DFT results

* BaPb2(CO3)2F2 (space group No. 166), (10-11) slab, outermost layer Pb, subsurface O (out of 3 O), F, C, 2 O (out of 3 O) and Ba, from the bulk band edges: r2SCAN+rVV10 surface electron affinity χ 0.97 eV
* Na4UMo4O16 (space group I41/a): r2SCAN+U magnetization M 0.08 Bohr magnetons per atom
* zinc-blende AlAs (space group F-43m), Te on As's site next to Te on As's site: HSE06 E_bind (positive means attraction) for Fermi level at the valence band maximum -0.36 eV, E_bind (positive means attraction) for Fermi level in the middle of the gap -0.36 eV
* Co2MnGe (space group No. 123): r2SCAN real part of the dielectric constant at a wavelength of 633 nm 9.5, Im(ε) at 633 nm 19
* NaCaLaBr6 (space group No. 143): r2SCAN cell volume per atom 28.2 Å3/atom
* Mg3La4Sc, slab model of the (110) surface, thickness t ≈ 11 Å: PBEsol work function Φ 3.02 eV
* Y2Ir12P7 (space group P-3): r2SCAN shear elastic modulus 61.9 GPa, Young's modulus (Y) 171 GPa, Poisson ratio 0.38, density 14.4 g/cm^3, hydrostatic bulk modulus 237 GPa, universal anisotropy index A^U 1.5
* MnFe3Co10 (space group No. 6): MEAM (force field) cell volume per atom 11.3 Å3/atom
* AgBSe2 (space group No. 2), hole-type charge carriers: HSE06 with spin–orbit coupling thermoelectric power at 600 K and a carrier density of 1e+18 cm⁻³ 620 uV/K, thermoelectric power at 600 K and a carrier density of 1e+19 cm⁻³ 422 uV/K, thermoelectric power at 600 K and a carrier density of 1e+20 cm⁻³ 233 uV/K, thermoelectric power at 600 K and a carrier density of 1e+21 cm⁻³ 83 uV/K
* NaSrVF6 (space group No. 149): r2SCAN+U electric field gradient Vzz at F 5.97 ×10²¹ V/m², F quadrupolar asymmetry parameter ηQ 0.23
* K2Ag2TiS4 (space group No. 5): MACE-MPA-0 (machine-learned potential) Γ-point frequency of the computational cell's topmost phonon branch 454.7 cm⁻¹, relative energy vs. the C222 ordering with 100% heteroatomic pairs 81.92 meV per atom
* MgAl2O4 spinel (space group Fd-3m), +2.4% uniaxial strain along [111]: r2SCAN+D3(BJ) static εr 8.0 [measured: unstrained MgAl2O4 (spinel, Fd-3m): static permittivity 8.4 (single crystal, 298 K, at 1 MHz)]
* Ag2HgSiSeS3 (space group Cm): r2SCAN electronic contribution to the dielectric constant 7.26, ionic permittivity 6.54, index of refraction 2.69, Δn 0.175, below-gap reflectance 0.210, high-frequency polarizability α∞ 29.9 Å³ per formula unit
* TiNb10 (space group C2/m): MACE-MPA-0 (machine-learned potential) cell volume per atom 18.2 Å3/atom
* Li2Fe(CO3)(PO4) (space group No. 2): HSE06 calculated lowest direct bandgap 3.67 eV
* Cu5InO4 (space group No. 164): r2SCAN cell volume per atom 12.5 Å3/atom
* Ti2CBi (space group P63/mmc): r2SCAN shear elastic modulus 54 GPa, Young's modulus (Y) 141 GPa
* Zr2VSi (space group No. 12): r2SCAN enthalpy of formation -0.58 eV/atom
* Sr2IrPt3In4 (space group P-4m2): PBEsol softest optical mode frequency at q = 0 (negative if unstable) 23.33 cm⁻¹
* CaZr2S4 (space group Cmcm): r2SCAN volume-normalised absorption cross-section of a small spherical particle in water over 400–700 nm 11 μm²/μm³, volume-normalised absorption cross-section of a small spherical particle in water over 700–1350 nm 13 μm²/μm³
* Bi5Nb3O15 (space group No. 30), (010) slab, outermost layer O, subsurface a half-occupied layer of O and O, from the bulk band edges: r2SCAN+rVV10 surface electron affinity χ 5.23 eV
* Mg2SnS4 (space group No. 62), Cr-on-Sn substitution: r2SCAN with HSE06 band edges 300 K emission peak width (FWHM) for capture of a VBM hole by the -1 charge state 0.44 eV
* CoNi2Cu (space group R-3m): r2SCAN+rVV10 average DOS within approximately ±0.2 eV of the Fermi level 0.842 states/eV per atom, avg. Fermi velocity vF 3.979 10⁵ m/s, spin polarization near EF -65.85 %, maximum spin magnetic moment on a single atom 1.974 μB
* PtTe (space group R-3m): RPBE enthalpy of formation -0.32 eV/atom
* HfZrSi4C6 (space group No. 8), (001) in-plane biaxial strain of +2%, no out-of-plane cell relaxation: r2SCAN (remark: doubtful: two programs disagree under PBEsol) strain energy per atom 13.20 meV per atom
* Ba7In2SbN2 (space group No. 65): r2SCAN+rVV10 Fermi-level density of states 0.31 per eV per atom
* Sc8MgAg2 (space group No. 12): r2SCAN net magnetization 0.12 T, electron spin polarisation at εF 14 %
* SrScIn2 (space group No. 51): r2SCAN ε2^inter(0.5 eV) 39, ε2^inter(0.75 eV) 27, ε2^inter(1 eV) 27, ε2^inter(1.25 eV) 25, ε2^inter(1.5 eV) 22, ε2^inter(2 eV) 20
* Ni9Si2Sb (space group No. 123), neutral Sb on the Si site, supercell of 48 atoms: r2SCAN (remark: doubtful: the average over energy may be far from the value at the Fermi level itself, and can even change the other way) average DOS within approximately ±0.4 eV of the Fermi level 0.587 states/eV per atom
* CoVO4 (space group No. 12): r2SCAN+U B0 185 GPa
* Te2O5 (space group No. 4), missing O atom, lattice site 2a (0.17 0.58 0.79), host decomposition products as atomic reservoirs: r2SCAN with HSE06 band edges (remark: further charges may be stable) defect formation energy with EF halfway between the VBM and CBM 1.75 eV
* FrK2H3 (space group P-3m1): MS1 enthalpy of formation -0.25 eV/atom